Simulation summary

| Crystal | Space group | Theory | Result |
|---|---|---|---|
| Ag2CdF4 | #65 | r2SCAN meta-GGA | main component Vzz of the EFG tensor at Ag 2.13 ×10²¹ V/m²; (Vxx − Vyy)/Vzz at the Ag site 0.67; main component Vzz of the EFG tensor at Cd 5.44 ×10²¹ V/m²; (Vxx − Vyy)/Vzz at the Cd site 0.40 |
| Ru3PdAl4 | #47 | r2SCAN meta-GGA | main component Vzz of the EFG tensor at Pd 6.95 ×10²¹ V/m²; (Vxx − Vyy)/Vzz at the Pd site 0.28; magnitude of the Pd quadrupole coupling constant 111 MHz; highest Pd NQR frequency 32.8 MHz |
| Cs3Zr2I9 | #194 | r2SCAN+rVV10 | main component Vzz of the EFG tensor at Zr -11.3 ×10²¹ V/m²; (Vxx − Vyy)/Vzz at the Zr site 0.00; magnitude of the Zr quadrupole coupling constant 48.0 MHz; highest Zr NQR frequency 14.4 MHz |
| osarsite (OsAsS) | P21/c | r2SCAN meta-GGA | main component Vzz of the EFG tensor at As 27.5 ×10²¹ V/m²; (Vxx − Vyy)/Vzz at the As site 0.10; magnitude of the As quadrupole coupling constant 207 MHz; highest As NQR frequency 104 MHz; main component Vzz of the EFG tensor at S -3.62 ×10²¹ V/m²; (Vxx − Vyy)/Vzz at the S site 0.34 |
| hexagonal close-packed elemental lithium | - | r2SCAN meta-GGA | main component Vzz of the EFG tensor at Li 0.00 ×10²¹ V/m² |
| GdVO2(SeO3)2 | #11 | r2SCAN meta-GGA | main component Vzz of the EFG tensor at V -7.51 ×10²¹ V/m²; (Vxx − Vyy)/Vzz at the V site 0.27; magnitude of the V quadrupole coupling constant 9.44 MHz; highest V NQR frequency 2.01 MHz |
| Tl2BaThBr8 | #47 | r2SCAN+rVV10 | main component Vzz of the EFG tensor at Tl 5.47 ×10²¹ V/m²; (Vxx − Vyy)/Vzz at the Tl site 0.06; main component Vzz of the EFG tensor at Ba -5.57 ×10²¹ V/m²; (Vxx − Vyy)/Vzz at the Ba site 0.99; magnitude of the Ba quadrupole coupling constant 31.8 MHz; highest Ba NQR frequency 18.3 MHz |
| Ba5Ga5As | #187 | r2SCAN meta-GGA | main component Vzz of the EFG tensor at As -3.04 ×10²¹ V/m²; (Vxx − Vyy)/Vzz at the As site 0.00; magnitude of the As quadrupole coupling constant 22.9 MHz; highest As NQR frequency 11.4 MHz |